With r²SCAN+rVV10, we obtain for cubic TiW(100) [bcc (100)] on top of cubic TaN(100) a work of separation W_sep of 5.45 J m-2, a closest atomic contact across the interface of 2.08 angstrom and a work function difference (TiW minus TaN) of 0.898 eV.
Calculations on P4/nmm BaHBr(001) on R-3m Ba2PCl(10-14) with r²SCAN+rVV10 yield a work of separation W_sep of 0.56 J m-2, a closest atomic contact across the interface of 3.13 angstrom and an interfacial dipole of 1.06 eV.
Calculations on rhombohedral Cs2O(10-14) on top of α-Ge3N4(10-10) with r²SCAN+rVV10 yield a work of separation W_sep of 2.11 J m-2, a closest atomic contact across the interface of 1.71 angstrom and an interfacial dipole of -2.70 eV.
Calculations on C15 LuIr2(100) on top of bcc Ta(110), fit 4 with r²SCAN+rVV10 yield a work of separation W_sep of 4.70 J m-2, a closest atomic contact across the interface of 2.47 angstrom and a work function difference (LuIr2 minus Ta) of -0.117 eV.
Calculations on monoclinic Ni3Sn4(001) on top of cubic SiC2N4(100), fit 2 with r²SCAN+rVV10 (remark: this method failed a lab check: work of separation) yield a work of separation W_sep of 1.06 J m-2.
With r²SCAN+rVV10, we obtain for Fm-3m SrSe(100) on Immm Rb2PtS2(011) a work of separation W_sep of 0.322 J m-2, a closest atomic contact across the interface of 3.42 angstrom and an interfacial dipole of 0.815 eV.
With r²SCAN+rVV10, we obtain for orthorhombic CrSBr(001) on top of cubic MgAl2O4(100) a work of separation W_sep of 0.18 J m-2, a closest atomic contact across the interface of 3.07 angstrom and an interfacial dipole of -0.21 eV.
Calculations on orthorhombic LaAsTe(100) on top of monoclinic La2Si2O7(001) with r²SCAN+rVV10 yield a work of separation W_sep of 1.14 J m-2, a closest atomic contact across the interface of 2.35 angstrom and an interfacial dipole of -1.27 eV.
Calculations on tetragonal Ba2TiSi2O8(100) on top of orthorhombic ScAlO3(110) with r²SCAN+rVV10 yield a work of separation W_sep of 2.05 J m-2, a closest atomic contact across the interface of 1.89 angstrom and an interfacial dipole of -0.330 eV.
Calculations on MnCl2 (2L) with r²SCAN+rVV10 yield an ideal work of separation of 0.190 J m-2, an interlayer shear stiffness of 10.6 GPa/nm and an interlayer gap between outermost atomic planes of 3.06 angstrom.
With r²SCAN+rVV10, we obtain for cubic TiN(100) on top of cubic YPt3(100) a work of separation W_sep of 3.22 J m-2, a closest atomic contact across the interface of 2.25 angstrom and a work function difference (TiN minus YPt3) of -2.65 eV.
Calculations on cubic TiCoSb(100) on top of cubic Si(100) with r²SCAN+rVV10 yield a work of separation W_sep of 2.42 J m-2, a closest atomic contact across the interface of 2.22 angstrom and an interfacial dipole of -0.90 eV.
With r²SCAN+rVV10, we obtain for I4/mmm In(101) on P-3m1 SrMg2As2(0001) (remark: this method failed a lab check: work of separation) a work of separation W_sep of 0.765 J m-2.
With r²SCAN+rVV10, we obtain for rock-salt KF(100) on top of perovskite YScO3(100) a work of separation W_sep of 0.689 J m-2, a closest atomic contact across the interface of 2.13 angstrom and an interfacial dipole of -2.67 eV.
With r²SCAN+rVV10, we obtain for orthorhombic ScAlN2(100) [wurtzite (11-20)] on top of orthorhombic RbO(011) a work of separation W_sep of 0.576 J m-2, a closest atomic contact across the interface of 2.25 angstrom and an interfacial dipole of 2.43 eV.
Calculations on rhombohedral HgIn(01-12) on top of hexagonal Ru(0001) with r²SCAN+rVV10 yield a work of separation W_sep of 2.86 J m-2, a closest atomic contact across the interface of 2.74 angstrom and a work function difference (HgIn minus Ru) of -1.10 eV.
Calculations on tetragonal CdZnTe2(100) [zincblende (110)] on top of cubic Li2AgSb(100) with r²SCAN+rVV10 yield a work of separation W_sep of 0.65 J m-2, a closest atomic contact across the interface of 2.62 angstrom and an interfacial dipole of 1.72 eV.
With r²SCAN+rVV10, we obtain for hexagonal MoS2(0001) on top of cubic CeO2(111) a work of separation W_sep of 0.36 J m-2, a closest atomic contact across the interface of 2.95 angstrom and an interfacial dipole of 0.06 eV.
With r²SCAN+rVV10, we obtain for CsCl-type YbPd(111) on top of hexagonal Hf(0001) a work of separation W_sep of 3.40 J m-2 and a closest atomic contact across the interface of 2.63 angstrom.
With r²SCAN+rVV10, we obtain for cubic AlAs(110) on top of tetragonal CuGaSe2(110), fit 3 an ideal work of separation of 0.58 J m-2, a minimum atom–atom separation across the interface of 2.29 angstrom and an interfacial dipole of -0.02 eV.
Calculations on cubic YZn(110) on top of rhombohedral KLaTe2(10-14) with r²SCAN+rVV10 (remark: this method failed a lab check: work of separation) yield a work of separation W_sep of 1.11 J m-2.
Calculations on orthorhombic BaZnF4(010) on top of tetragonal AgInS2(110) with r²SCAN+rVV10 yield a work of separation W_sep of 0.64 J m-2, a closest atomic contact across the interface of 2.22 angstrom and an interfacial dipole of -0.66 eV.
With r²SCAN+rVV10, we obtain for rhombohedral AlF3(10-11) on top of orthorhombic LaAsTe(100) a work of separation W_sep of 0.329 J m-2, a closest atomic contact across the interface of 2.64 angstrom and an interfacial dipole of 1.59 eV.
With r²SCAN+rVV10, we obtain for cubic GaAs(110) on top of cubic ErNiSb(110) a work of separation W_sep of 1.39 J m-2, a closest atomic contact across the interface of 2.36 angstrom and an interfacial dipole of 0.91 eV.
With r²SCAN+rVV10, we obtain for fcc Pb(110) on top of orthorhombic ZrGeTe4(010) (remark: this method failed a lab check: work of separation) a work of separation W_sep of 0.453 J m-2.
With r²SCAN+rVV10, we obtain for hexagonal V2AlC(0001) on top of hexagonal Ru(10-11) a work of separation W_sep of 6.30 J m-2, a closest atomic contact across the interface of 2.34 angstrom and a work function difference (V2AlC minus Ru) of -0.22 eV.
Calculations on bcc Ta(110) on top of cubic Si(110) with r²SCAN+rVV10 (remark: this method failed a lab check: work of separation) yield a work of separation W_sep of 4.02 J m-2.
With r²SCAN+rVV10, we obtain for trigonal BaMg2Bi2(0001) on top of rhombohedral MgTiO3(0001) a work of separation W_sep of 1.38 J m-2, a closest atomic contact across the interface of 2.31 angstrom and an interfacial dipole of 2.19 eV.
Calculations on Mo(110) on a C-ended ζ-Fe2N-type W2C(110) substrate with r²SCAN+rVV10 yield a work of separation W_sep of 4.48 J m-2, a work of adhesion (capped at twice the metal surface energy) of 4.48 J m-2, a Young contact angle θY of 70.8 degrees and an interface distance d_int of 1.60 angstrom.
With r²SCAN+rVV10, we obtain for cubic YN(100) on top of orthorhombic P(010) a work of separation W_sep of 0.63 J m-2, a closest atomic contact across the interface of 3.16 angstrom and an interfacial dipole of -1.15 eV.
Calculations on cubic SiGe(110) on top of hexagonal Si3N4(10-10) with r²SCAN+rVV10 yield a work of separation W_sep of 2.37 J m-2, a closest atomic contact across the interface of 1.74 angstrom and an interfacial dipole of -0.70 eV.
With r²SCAN+rVV10, we obtain for cubic V3Ge(100) on top of orthorhombic GeSe(100) (remark: this method failed a lab check: work of separation) a work of separation W_sep of 2.25 J m-2.